Q: What does SevenNet-l3i5+D3(BJ) (machine-learned potential) give for LiRuF6 (space group P312) (remark: without LO-TO splitting)?
A: The maximum zone-center phonon frequency (no LO-TO splitting) is 620 cm^-1.

Task: estimate the r2SCAN result for monoclinic K₂Cu₅(OH)₄Cl₈·2H₂O (space group Pc, No. 7).
Answer: electron DOS mass m_de 5.6 m_0, effective conduction band density of states (300 K) 3.4e+20 cm⁻³, energy distance to the next-lowest conduction band with the same spin orientation 0.00 eV, absolute energy difference between the majority- and minority-spin conduction band edges 0.19 eV, hole eff. mass 8.4 m_0 and hole DOS mass m_dh 4.9 m_0

Q: What does r2SCAN+rVV10 with HSE06 band edges give for an Ag antisite on the Sn site in tetragonal Ag₂BeSnSe₄ (space group I-4, No. 82)?
A: The number of unpaired electrons per defect of charge 0 is 1 and the number of unpaired electrons per defect of charge -2 is 1.

Q: What does PET-OMat-S (machine-learned potential) give for CrPt4NiP (space group P4/mmm)?
A: The bulk modulus B is 188 GPa.

Q: What does r2SCAN+rVV10 give for a Ta (110)/ZrGeTe₄ (010) stack?
A: The d_min (film–substrate) is 2.73 Å and the interfacial dipole shift is 0.683 eV.

Task: estimate the r2SCAN result for MgHgSe2 (space group Cm).
Answer: powder SHG coefficient 36.4 pm/V, largest nonlinear optical coefficient d with fundamental and second harmonic polarised in the same direction 50.7 pm/V and Miller's rule coefficient Δ 0.201 pm/V

Q: What does r2SCAN+rVV10 give for an Ag (111)/α-silicon nitride-structured Si₃N₄ (0001) stack?
A: The interfacial separation is 1.89 Å.

Q: What does r2SCAN give for orthorhombic Y₂NiRuAl (space group Imm2, No. 44)?
A: The shear modulus μ is 32.2 GPa, the Young's modulus of elasticity is 87.5 GPa, the Poisson coefficient is 0.36, the ρ_calc is 6.24 g/cm3, the K is 103 GPa and the universal anisotropy factor A_U is 1.0.

Q: What does PBEsol+DMFT give for delta1-MoN?
A: The largest screened d-shell local moment in the paramagnetic phase is 0.098 μ_B, the largest instantaneous d-shell magnetic moment is 1.699 μ_B and the quasiparticle mass enhancement is 1.110.

Task: estimate the rVV10 result for monoclinic Ca₂HgBr₆ (space group C2/m, No. 12) (remark: doubtful).
Answer: m_h* (harmonic average over directions) 0.986 m_0

Task: estimate the r2SCAN+rVV10 result for cubic Fr₂LiLuCl₆ (space group Fm-3m, No. 225).
Answer: cell volume per atom 28.1 Å3/atom

Task: estimate the r2SCAN result for tetragonal Rh₄Zn₃Sn (space group P4/mmm, No. 123).
Answer: C_abs/V of a small sphere in water (400–700 nm) 17 μm²/μm³ and C_abs/V of a small sphere in water (700–1350 nm) 7.2 μm²/μm³

Q: What does r2SCAN give for trigonal Ga₂AlPAs₂ (space group P3m1, No. 156)?
A: The m_h* (harmonic average over directions) is 0.183 m_0.

Q: What does r2SCAN give for CsRuTeO6 (space group Imma)?
A: The energy separation to the next valence band of the same spin is 0.00 eV.

Q: What does r2SCAN give for cubic Cr₆AlSi (space group Pm-3, No. 200)?
A: The Cr 3d PDOS at E_F (states/eV/Cr atom) is 0.49, the Al 3p PDOS at E_F (states/eV/Al atom) is 0.12 and the Si 3p PDOS at E_F (states/eV/Si atom) is 0.11.

Q: What does r2SCAN give for tetragonal TiAgAuIn (space group I-4m2, No. 119)?
A: The total DOS at the Fermi energy calculated with SOC is 0.42 per eV per atom.

Q: What does HSE06 give for rhombohedral Ba₃SnSi₃Se (space group R3c, No. 161)?
A: The theoretical E_g is 1.46 eV.

Q: What does r2SCAN give for monoclinic Ag₂GeS₃ (space group Cc, No. 9) (remark: signs depend on the cell's orientation)?
A: The piezoelectric charge constant (d31) is -9.5 pC/N, the piezoelectric charge constant (d32) is 3.4 pC/N, the piezoelectric charge constant (d33) is 4.8 pC/N and the piezoelectric charge constant (d35) is 9.1 pC/N.

Task: estimate the r2SCAN result for tetragonal SrIr₂Zn₂B (space group P4/mmm, No. 123).
Answer: real part ε_1 of the complex permittivity for 633 nm light 1.1 and imaginary relative permittivity (2nk) at 633 nm 12

Q: What does r2SCAN give for trigonal TlInCr₂O₈ (space group P-3m1, No. 164)?
A: The m_e* (∥ ab) is 4.5 m_0 and the electron effective mass along c is 11 m_0.

Q: What does r2SCAN+rVV10 give for rhombohedral KLi₂LaCl₆ (space group R3, No. 146)?
A: The energy above the convex hull is 73 meV atom⁻¹, the crystal binding energy relative to isolated atoms is 4.03 eV atom⁻¹ and the ρ_calc is 2.79 g/cm3.

Task: estimate the HSE06 with spin–orbit coupling result for cubic Ga₄As₃N (space group P-43m, No. 215).
Answer: intrinsic electron or hole concentration at 300 K 1e+19 cm⁻³, intrinsic electron or hole concentration at 600 K 2.1e+19 cm⁻³ and intrinsic electron or hole concentration at 900 K 3.9e+19 cm⁻³

Task: estimate the r2SCAN result for a neutral vacant As site in rock salt SnAs (space group Fm-3m, No. 225) (in the arsenic-rich limit).
Answer: unrelaxed defect formation energy 1.11 eV

Q: What does r2SCAN give for BaZn2GaP (space group I4mm)?
A: The average Bader charge of Ba is 1.25 e, the average Bader charge of Zn is 0.10 e, the average Bader charge of Ga is -0.25 e and the average Bader charge of P is -1.21 e.